First-principles data

According to r2SCAN, SmPd2Ge2 (I4/mmm, #139) (remark: 4f moments left out) has a magnetic moment of 0.00 μB per formula unit.